formula  symmetry  case  functional  remark  result
Bi2CaS4  Cmcm, #63  -  r²SCAN+rVV10  -  mean Ca Bader volume 14.2 Å3; mean Bi Bader volume 21.4 Å3; mean S Bader volume 29.3 Å3
Co8N  Fm-3m, #225  at the lattice parameters of Mn8N  MACE-MPA-0 (machine-learned potential)  without LO-TO splitting  ω_max(Γ) 480 cm⁻¹